Calculated properties

Formula  Symmetry  Functional  Result
tungstyl chloride  #63  r²SCAN+rVV10  volume of the unit cell (Z = 4) 412.6 Å³
Dy2Ti2O7  C2/m  B3LYP  cell volume V (22 atoms) 331.3 Å³
MnFe2Ni3  C2/m  r²SCAN  unit-cell volume (Z = 2) 139.8 Å³
Ga2PdLaSi  #44  GGA-PBEsol  volume of the unit cell (10 atoms) 184.8 Å³
InCu2Au  #119  HSE  unit cell volume (Z = 2) 125.6 Å³; volume per atom 15.71 Å³
Sn4Zn4PNAs6  #1  r²SCAN  conventional cell volume (16 atoms) 370.4 Å³
AlTi2Sb3  #115  rSCAN  unit cell volume 122.2 Å³; number of atoms in the cell 6; volume per atom 20.36 Å³
TlK3F4  #38  r²SCAN  conventional cell volume (16 atoms) 313.9 Å³